Computed values

crystal	symmetry	method	remark	result
SnBaGe	P63/mmc	r2SCAN meta-GGA	-	unit-cell volume (12 atoms) 382.4 Å³; volume per atom 31.87 Å³
CGe7	P3m1	r2SCAN meta-GGA	-	unit-cell volume 161.0 Å³; number of formula units Z 1
Zn2LiNaCs2Se4	C222	r2SCAN meta-GGA	-	unit-cell volume 545.5 Å³; number of formula units Z 2
YHSe	P-6m2	r2SCAN meta-GGA	-	unit-cell volume 50.01 Å³; number of formula units Z 1; volume per atom 16.67 Å³
Au3YB2	P6/mmm	r2SCAN meta-GGA	-	unit-cell volume 93.01 Å³; number of formula units Z 1; volume per atom 15.50 Å³
BiSbTe2S	R3m	optB86b-vdW	-	unit-cell volume (hexagonal axes, Z = 3) 459.6 Å³
Sc3Ni4Zn2	C2/m	HISS+SOC	-	unit-cell volume 266.1 Å³; number of atoms in the cell 18
InHgPS	R3m	r2SCAN meta-GGA	-	unit-cell volume (hexagonal axes, 12 atoms) 310.7 Å³; volume per atom 25.89 Å³
PdRh2Ti3	P4/mmm	SevenNet-0 (machine-learned potential)	-	unit-cell volume (Z = 1) 92.37 Å³; volume per atom 15.40 Å³
AlZnCu2Te4	I-42m	r2SCAN+rVV10	-	unit-cell volume (Z = 2) 426.4 Å³
ScGa4InN6	Pmm2	r2SCAN meta-GGA	-	unit-cell volume (12 atoms) 150.8 Å³; volume per atom 12.57 Å³
NbTa2N3	Amm2	DFT (PBEsol)	-	unit-cell volume 127.7 Å³; number of formula units Z 2; volume per atom 10.64 Å³
As2O3 (arsenic(III) oxide)	Pccn	PET-OMAD-S+D3(BJ) (machine-learned potential)	-	unit-cell volume (Z = 4) 283.9 Å³
Ca10Ge16B6O51	Pba2	r2SCANh	-	unit-cell volume (Z = 2) 1871 Å³
KCsSbF6	P3m1	MS-PBEl	doubtful: it relaxed to a cell whose proportions differ from the given one's by over 8%	unit-cell volume 193.1 Å³; number of atoms in the cell 9
AlIn4Sb5	Cm	PET-OMat-S (machine-learned potential)	-	unit-cell volume 703.3 Å³; number of formula units Z 2; volume per atom 35.16 Å³
YInN2	P4/mmm	DFT (PBE)	-	unit-cell volume (Z = 1) 56.15 Å³
SnP4S7	P-3m1	SCAN+rVV10	-	unit-cell volume 221.2 Å³; number of atoms in the cell 12
BaSrTi2O6 (BST50)	Fm-3m	PET-OMat-S (machine-learned potential)	-	unit-cell volume (40 atoms) 508.2 Å³
CuBaLi3Se3	Pmm2	r2SCAN+rVV10	-	unit-cell volume 161.4 Å³; number of atoms in the cell 8
LaFeSn2	Cmcm	r2SCAN meta-GGA	-	unit-cell volume (16 atoms) 401.4 Å³
Pu3Mn2N6	I4/mmm	r2SCAN meta-GGA	-	unit-cell volume (22 atoms) 266.0 Å³; volume per atom 12.09 Å³
Al6AgIn5Ti4	Fmmm	DFT (PBEsol)	-	unit-cell volume 1118 Å³; number of formula units Z 4
Ba4Sr12LaAsS16	P-1	r2SCAN+rVV10	-	unit-cell volume 1948 Å³; number of formula units Z 2